formula, space group, case, method, remark, result
CuAgBa2Te2F2, P-4m2, at 2 GPa, GGA-PBEsol, -, mean atomic volume 22.2 Å^3/atom
RuZr5, P4/mmm, "(110) facet, 6.9 Å film", PET-OMAD-S (machine-learned potential), -, γ_surf 1.56 J m-2
Y3Au4Zn4, Immm, -, r²SCAN, -, yttrium 4d occupation number per atom 2.3; normalized first moment of the occupied Y 4d projected density of states about EF -2.52 eV; gold 5d occupation number per atom 9.7; normalized first moment of the occupied Au 5d projected density of states about EF -5.06 eV; zinc 3d occupation number per atom 10; normalized first moment of the occupied Zn 3d projected density of states about EF -7.49 eV
Co3UB2, P6/mmm, -, r²SCAN, -, magnitude of the U spin magnetic moment with spin-orbit coupling 1.51 Bohr magnetons; net spin moment with SOC 1.40 μB per formula unit
Ga15In2Zn2, R-3m, -, r²SCAN, -, zinc 3d occupation number per atom 10; normalized first moment of the occupied Zn 3d projected density of states about EF -7.71 eV; indium 5s occupation number per atom 1.3; normalized first moment of the occupied In 5s projected density of states about EF -4.36 eV; indium 5p occupation number per atom 1.6; normalized first moment of the occupied In 5p projected density of states about EF -3.72 eV
a-Be2Ga2O5 deposited on InP, -, -, dielectric-dependent PBE0, a learned potential made the glass; this method failed its lab check, computed band gap of the dielectric 5.959 eV
"Pm-3m SrTiO3 (110)/R-3m NaInS2 (10-14), coincidence cell 2", -, -, r²SCAN+rVV10 with HSE06 band edges, -, ΔEv (SrTiO3 relative to NaInS2) -1.56 eV; ΔEc (SrTiO3 relative to NaInS2) -1.03 eV
CdZn2Se2Te, P3m1, -, PET-OMAD-S (machine-learned potential), -, E_f -0.50 eV per atom
Zn3Pd4CaSr2, P-4m2, -, r²SCAN, -, C_abs/V of a small sphere in water (400–700 nm) 29 μm²/μm³; C_abs/V of a small sphere in water (700–1350 nm) 5.6 μm²/μm³
BiYO3, R3c, hole carriers, r²SCAN with spin–orbit coupling, -, Seebeck coefficient α for a doping density of 1e+18/cm³ at 900 K 846 μV K⁻¹; Seebeck coefficient α for a doping density of 1e+19/cm³ at 900 K 647 μV K⁻¹; Seebeck coefficient α for a doping density of 1e+20/cm³ at 900 K 449 μV K⁻¹; Seebeck coefficient α for a doping density of 1e+21/cm³ at 900 K 251 μV K⁻¹
Mn4Nd8Ba5O21, I4/m, -, r²SCAN+U, 4f levels left out, ΔE_hull 0.0 meV atom⁻¹; crystallographic density Dx 6.61 g/cm3; net magnetic moment excluding 4f moments 0.00 μB per formula unit
PdNb2Te5, C2/m, -, r²SCAN+rVV10, -, shortest Pd–Te distance 2.60 Å; shortest Nb–Te distance 2.78 Å
MnP4O11, P21/c, -, r²SCAN+U, -, average electron effective mass 0.54 m0
Mo13Ti3, Amm2, "Zr dopant on a Ti site (next to 12 Mo and 2 Ti), 1 in 6", GGA-PBEsol, -, density of states within about 0.4 eV of the Fermi energy 0.610 states/eV per atom
Dy4NiTl, F-43m, -, r²SCAN, -, bulk modulus B0 62 GPa
Au2PtMg3, P4/mmm, -, r²SCAN, -, mean atomic volume 16.8 Å^3/atom